First-principles data

Al3GaSnAs2Se in Cm, no. 8 was studied in HSE06, where its unit cell volume (Z = 2) equals 398.7 Å³.
Within PET-MAD-S 1.6 (machine-learned potential), TlIF6 in R-3m, no. 166 is found to have a unit cell volume (hexagonal axes) of 435.9 Å³, a number of atoms in the cell of 24 and a volume per atom of 18.16 Å³.
Mg3CuO4 in Pm-3m, no. 221 was studied in PBE, where its unit cell volume equals 76.47 Å³, its number of formula units Z equals 1 and its volume per atom equals 9.559 Å³.
In7P5As2 in R3m, no. 160 was studied in GFN1-xTB (tight binding), where its unit cell volume (hexagonal axes, 42 atoms) equals 1133 Å³.
Within PBEsol, Mn4PdPtNi4 in P4/m, no. 83 is found to have a unit cell volume (Z = 1) of 123.5 Å³.
LaOF in P-43m was studied in r2SCAN, where its unit cell volume (12 atoms) equals 192.4 Å³ and its volume per atom equals 16.03 Å³.
Within r2SCAN+rVV10, ZrTiAs in Pnma, no. 62 is found to have a unit cell volume of 211.2 Å³ and a number of atoms in the cell of 12.
Zr5RhSb3 in P63/mcm, no. 193 was studied in r2SCAN, where its unit cell volume (Z = 2) equals 381.2 Å³ and its volume per atom equals 21.18 Å³.
Cs6Sb2Se7 in P-1, no. 2 was studied in HSE06+D3, where its unit cell volume (Z = 2) equals 1180 Å³.
Within r2SCAN, LuHgIn in P63mc is found to have a unit cell volume (Z = 2) of 143.1 Å³ and a volume per atom of 23.85 Å³.
Within PET-OMat-S (machine-learned potential), B1 LaSb is found to have a unit cell volume of 280.9 Å³ and a number of atoms in the cell of 8.
SrMg3GeN4 in Cm, no. 8 was studied in r2SCAN, where its unit cell volume (Z = 2) equals 236.0 Å³.
Within r2SCAN+U, at 300 K with vibrations, BaV6O11 in P63/mmc, no. 194 is found to have a unit cell volume (Z = 2) of 396.4 Å³.
Within r2SCAN+rVV10, TaPt3 in Pmmn, no. 59 is found to have a unit cell volume (Z = 2) of 123.5 Å³ and a volume per atom of 15.44 Å³.
Within PBEsol, InGaAl8As4Sb6 in Pm, no. 6 is found to have a unit cell volume (20 atoms) of 542.4 Å³.
Within rVV10, HfZrTiS6 in Cm, no. 8 is found to have a unit cell volume (18 atoms) of 393.4 Å³.